Calculations on C8H8O2Te2 (P-1) (at 3 gigapascals) with r2SCAN+D3(BJ)-ATM+SOC yield a density of electronic states g(E) within roughly 0.4 eV on either side of the Fermi level of 0.086 states/eV per atom. Calculations on Zn substituting for Ta in 1T-TaS2 (P-3m1) (25% Zn) with HSE12s yield a density of electronic states g(E) within roughly 0.4 eV on either side of the Fermi level of 0.244 states/eV per atom. With r²SCAN, we obtain for Li substituting for Ag in RhAgF6 (R-3) (1 in 4) a density of electronic states g(E) within roughly 0.4 eV on either side of the Fermi level of 0.414 states/eV per atom, a spin polarisation of the electronic states near the Fermi level of -90.49 %, a net μ_spin per cell of 8 μB and a largest local spin magnetic moment μ_spin of 0.848 μB. With r²SCAN, we obtain for TiHf4NbC6 (P3m1) a density of electronic states g(E) within roughly 0.4 eV on either side of the Fermi level of 0.189 states/eV per atom. Calculations on Y3Ru2Al9 (Immm) with r2SCAN+rVV10 yield a density of electronic states g(E) within roughly 0.4 eV on either side of the Fermi level of 0.381 states/eV per atom. With rSCAN, we obtain for Sn5SSe8Te (P3m1) a density of electronic states g(E) within roughly 0.4 eV on either side of the Fermi level of 0.112 states/eV per atom. With EV93, we obtain for neutral interstitial La in LaZn2Al2 (I4/mmm) (25-site supercell) a density of electronic states g(E) within roughly 0.4 eV on either side of the Fermi level of 0.379 states/eV per atom. Calculations on Pt3BiSb2 (Cmcm) with GGA-PBEsol yield a density of electronic states g(E) within roughly 0.4 eV on either side of the Fermi level of 0.454 states/eV per atom. Calculations on a Ni atom occupying a Fe lattice site in YFe2SiP (I4mm) (substituted fraction x = 1/10) with r²SCAN yield a density of electronic states g(E) within roughly 0.4 eV on either side of the Fermi level of 0.509 states/eV per atom. With LDA, we obtain for γ-CuTi-type TiAg a density of electronic states g(E) within roughly 0.4 eV on either side of the Fermi level of 0.604 states/eV per atom. Calculations on HfMoGe (Pnma) (+1% uniaxial strain along [010]) with r2SCAN+D3(BJ) yield a density of electronic states g(E) within roughly 0.4 eV on either side of the Fermi level of 0.408 states/eV per atom, an energy relative to the unstrained structure of 0.737 meV atom⁻¹ and an applied uniaxial stress (σ > 0 for tension) of 1.477 GPa. Calculations on Sc3Ru2Tl (P4/mmm) with HISS yield a density of electronic states g(E) within roughly 0.4 eV on either side of the Fermi level of 0.310 states/eV per atom. With SCAN, we obtain for Zr7ScPb8 (Cm) a density of electronic states g(E) within roughly 0.4 eV on either side of the Fermi level of 0.425 states/eV per atom. With r2SCAN+SOC, we obtain for a Bi atom occupying a Si lattice site (site 5 of 6) in Ti3VSi8 (C2) (substituted fraction x = 1/24) a density of electronic states g(E) within roughly 0.4 eV on either side of the Fermi level of 0.416 states/eV per atom. With MS-PBEl, we obtain for Sr2HgSn (P4/mmm) a density of electronic states g(E) within roughly 0.4 eV on either side of the Fermi level of 0.458 states/eV per atom. Calculations on a neutral Li interstitial defect in InB4Sb5 (Cm) (30-site supercell) with GGA-PBEsol yield a density of electronic states g(E) within roughly 0.4 eV on either side of the Fermi level of 0.203 states/eV per atom. Calculations on Mn2FeCoAl2 (P4mm) with N12 yield a density of electronic states g(E) within roughly 0.4 eV on either side of the Fermi level of 0.816 states/eV per atom, a spin polarisation of the electronic states near the Fermi level of -7.65 %, a largest local spin magnetic moment μ_spin of 2.041 μB and an excess enthalpy over a mechanical mixture of P4/nmm MnFeAl and P4/nmm MnCoAl of -14.26 meV atom⁻¹. Calculations on HfNi4P2 (P42/mnm) with r2SCAN+rVV10 yield a density of electronic states g(E) within roughly 0.4 eV on either side of the Fermi level of 0.640 states/eV per atom. With PBEsol+SOC, we obtain for Nb2WVO8 (Cmmm) (remark: not the ground state) a density of electronic states g(E) within roughly 0.4 eV on either side of the Fermi level of 0.547 states/eV per atom, a largest local spin magnetic moment μ_spin of 1.763 μB and a largest magnitude of the atomic orbital moment μ_L of 0.036 μB. Calculations on Zr substituting for Hf (site 2 of 3) in Hf3TaAl2C2 (P3m1) (1 in 12) with HSE yield a density of electronic states g(E) within roughly 0.4 eV on either side of the Fermi level of 0.258 states/eV per atom. Calculations on V3PdCu (I4mm) with r2SCAN+SOC yield a density of electronic states g(E) within roughly 0.4 eV on either side of the Fermi level of 0.873 states/eV per atom. With GGA-PBEsol, we obtain for a neutral Ru vacancy (site 1 of 5) in Ru5Pt7 (Cm) (36-atom cell) a density of electronic states g(E) within roughly 0.4 eV on either side of the Fermi level of 1.028 states/eV per atom. Calculations on PtGe2 (platinum digermanide) (Pnnm) with SG4 yield a density of electronic states g(E) within roughly 0.4 eV on either side of the Fermi level of 0.360 states/eV per atom. Calculations on Cr6CoRh (P-4m2) with optPBE-vdW (remark: doubtful) yield a density of electronic states g(E) within roughly 0.4 eV on either side of the Fermi level of 1.388 states/eV per atom, a spin polarisation of the electronic states near the Fermi level of -2.79 % and a largest local spin magnetic moment μ_spin of 0.674 μB.